DFT results

rVV10 predicts that cubic MgPdTe (F4̄3m, no. 216) has a volume of the conventional unit cell (Z = 4) of 271.1 Å³.
DFT (LDA) gives antifluorite dilithium oxide a conventional cell volume of 91.12 Å³ and a number of formula units Z of 4.
DFT (r2SCAN) gives rocksalt strontium monoxide (Fm3̄m, no. 225) a unit cell volume (8 atoms) of 137.4 Å³.
r2SCAN+D4 predicts that fcc lanthanum metal (Fm3̄m, no. 225) has a unit cell volume of 146.6 Å³ and a number of atoms in the cell of 4.